DFT results

According to r2SCAN, Sr3Hf2O7 in Ccce has a 5d orbital population per Hf atom (occupied states) of 1.8, a mean energy of the filled hafnium 5d states measured from the valence band edge of -2.70 eV, a 2p orbital population per O atom (occupied states) of 5.1 and a mean energy of the filled oxygen 2p states measured from the valence band edge of -1.56 eV.
According to r2SCAN, Nb3SnB2 in P63/mmc has a 2p orbital population per B atom (occupied states) of 2.4 and a centroid of the occupied B 2p PDOS (EF = 0) of -2.96 eV.
According to r2SCAN+U, Mn3Fe3Te2O16 in P1 has a 5p orbital population per Te atom (occupied states) of 1.2, a mean energy of the filled tellurium 5p states measured from the valence band edge of -6.47 eV, a 2p orbital population per O atom (occupied states) of 5.0 and a mean energy of the filled oxygen 2p states measured from the valence band edge of -3.49 eV.
At the r2SCAN level, Ba2Zn4InAl3 in P-4m2 shows a 5p orbital population per In atom (occupied states) of 2.8, a centroid of the occupied In 5p PDOS (EF = 0) of -2.50 eV, a 3p orbital population per Al atom (occupied states) of 3.0 and a centroid of the occupied Al 3p PDOS (EF = 0) of -2.07 eV.
At the r2SCAN level, Co2Ni in I41/amd shows a 3d orbital population per Co atom (occupied states) of 7.7, a centroid of the occupied Co 3d PDOS (EF = 0) of -2.99 eV, a 3d orbital population per Ni atom (occupied states) of 8.8 and a centroid of the occupied Ni 3d PDOS (EF = 0) of -2.32 eV.
At the r2SCAN level, Ta6Fe5Co in Immm shows a 5d orbital population per Ta atom (occupied states) of 4.0, a centroid of the occupied Ta 5d PDOS (EF = 0) of -2.83 eV, a 3d orbital population per Fe atom (occupied states) of 6.8, a centroid of the occupied Fe 3d PDOS (EF = 0) of -2.21 eV, a 3d orbital population per Co atom (occupied states) of 7.7 and a centroid of the occupied Co 3d PDOS (EF = 0) of -2.88 eV.
At the r2SCAN level, RbK3Cd2H8 in P-3m1 shows a 1s orbital population per H atom (occupied states) of 1.6 and a mean energy of the filled hydrogen 1s states measured from the valence band edge of -1.15 eV.
At the r2SCAN level, Sr2Ag5Ga5 in Pmmm shows a 4d orbital population per Ag atom (occupied states) of 9.8, a centroid of the occupied Ag 4d PDOS (EF = 0) of -5.31 eV, a 4s orbital population per Ga atom (occupied states) of 1.3, a centroid of the occupied Ga 4s PDOS (EF = 0) of -6.42 eV, a 4p orbital population per Ga atom (occupied states) of 2.6 and a centroid of the occupied Ga 4p PDOS (EF = 0) of -2.98 eV.
At the r2SCAN level, baddeleyite-type NbON in P21/c shows a 4d orbital population per Nb atom (occupied states) of 2.6, a mean energy of the filled niobium 4d states measured from the valence band edge of -3.95 eV, a 2p orbital population per O atom (occupied states) of 4.8, a mean energy of the filled oxygen 2p states measured from the valence band edge of -3.34 eV, a 2p orbital population per N atom (occupied states) of 4.0 and a mean energy of the filled nitrogen 2p states measured from the valence band edge of -2.59 eV.
At the r2SCAN+rVV10 level, Ag8SiTe6 in Pmn21 shows a 4d orbital population per Ag atom (occupied states) of 9.9, a mean energy of the filled silver 4d states measured from the valence band edge of -4.10 eV, a 3p orbital population per Si atom (occupied states) of 2.5, a 5s orbital population per Te atom (occupied states) of 1.8, a mean energy of the filled tellurium 5s states measured from the valence band edge of -11.38 eV and a 5p orbital population per Te atom (occupied states) of 4.6.
According to r2SCAN+rVV10, C7H8O2S in P-1 has a 3p orbital population per S atom (occupied states) of 3.7 and a mean energy of the filled sulfur 3p states measured from the valence band edge of -3.51 eV.
According to r2SCAN, LaCoGe2 in Cmmm has a 5d orbital population per La atom (occupied states) of 2.2, a centroid of the occupied La 5d PDOS (EF = 0) of -2.68 eV, a 4f orbital population per La atom (occupied states) of 0.2, a centroid of the occupied La 4f PDOS (EF = 0) of -1.65 eV, a 3d orbital population per Co atom (occupied states) of 7.9 and a centroid of the occupied Co 3d PDOS (EF = 0) of -1.83 eV.